Computed values

| formula | space group | case | functional | 300 K emission peak width (FWHM) for capture of a CBM electron by the 0 charge state [eV] |
|---|---|---|---|---|
| S3 Sb1 Y1 | No. 11 | Sn atom occupying a Sb lattice site (SnSb) | r2SCAN+rVV10 with HSE06 band edges | 0.35 |
| CaLaGa3S7 | P21 | Mg on Ga's site, site 2a at 0.51 0.15 0.76 | r2SCAN with HSE06 band edges | 0.48 |